DFT results

We ran PBEsol+DMFT at 1200 K with a fixed double counting, paramagnetic on Co5H (space group No. 87) (double counting: fixed, kelvin: 1200) and found that its energy gap from paramagnetic DMFT is 0.0 eV, its DMFT quasiparticle mass enhancement m*/m_b is 1.9, its Sommerfeld coefficient γ per formula unit from DMFT is 67.5 mJ/(mol K²), its maximum single-axis long-lived local moment of the paramagnetic phase from DMFT is 0.9 Bohr magnetons and its largest equal-time local moment ⟨m_z²⟩^(1/2) from dynamical mean-field theory (DMFT) is 1.61 Bohr magnetons.
When Zn3Fe (space group No. 221) (double counting: fixed, kelvin: 600) is calculated with PBEsol+DMFT at 600 K with a fixed double counting, paramagnetic, the energy gap from paramagnetic DMFT is 0.0 eV, the DMFT quasiparticle mass enhancement m*/m_b is 4.6, the Sommerfeld coefficient γ per formula unit from DMFT is 71.0 mJ/(mol K²), the maximum single-axis long-lived local moment of the paramagnetic phase from DMFT is 1.5 Bohr magnetons and the largest equal-time local moment ⟨m_z²⟩^(1/2) from dynamical mean-field theory (DMFT) is 2.02 Bohr magnetons.